Calculated properties

Compound & Space group & Theory & Mean bond length between the Ag site and its 2 nearest neighbours [Å] \\
\hline
Ag$_{2}$MgSiO$_{4}$ & C2/m, #12 & r²SCAN & 2.107 \\